{"formula": "Ag4 Cl6 F1 Mn1", "sg": "F4̄3m, cubic", "xc": "r²SCAN", "TC [K]": 192, "mean-field critical temperature [K]": 241, "Curie-Weiss temperature θCW [K]": 241, "energy width of the spin-wave spectrum [meV]": 42}
{"formula": "As1 Ni2 O6 Sc1", "sg": "R3, rhombohedral", "xc": "r2SCAN+U", "TC [K]": 16, "mean-field critical temperature [K]": 42, "Curie-Weiss temperature θCW [K]": -45}